Computed values

- SnPb2MgTe2S2 (P2/m): TM conventional cell volume 219.8 Å³, number of formula units Z 1
- Rh2O3(II)-type Ga2O3: r2SCAN+D3(BJ) conventional cell volume 186.2 Å³, number of atoms in the cell 20